DFT-r2SCAN gives Li5NBr2 (space group Immm) (8 GPa) a longest distance from N to its first shell of neighbours of 1.872 Å and a change in volume of -17.78 %.